quadruple perovskite Mn₄Cu₃BiO₁₂; r²SCAN; unit cell volume (40 atoms): 385.2 Å³